Formula	Space group	Theory	Unit cell volume (Z = 1) [Å³]
Sc4SbTeSe2	P2/m	HSE06	180.3